Calculated properties

- Ba4PdO6 in #167, temperature: 900, bands: hse06, doping: 19: Boltzmann transport at a constant relaxation time (r2SCAN's bands fitted to HSE06's, with spin-orbit coupling) Seebeck coefficient at 900 K and an electron concentration of 10¹⁹ cm⁻³ in the constant relaxation time approximation -614 uV/K, electron inertial (conductivity) effective mass at 900 K for n = 10¹⁹ cm⁻³ 5.42 m₀, Fermi surface complexity factor at an electron concentration of 10¹⁹ cm⁻³ and 900 K 0.6, n-type PF_max (900 K, τ = 10 fs) 22.1 μW/(cm K²), n-type PF_max (best axis, 900 K, τ = 10 fs) 28.2 μW/(cm K²), n-type power factor anisotropy at 900 K (best-axis peak over worst-axis value at the same doping) 1.5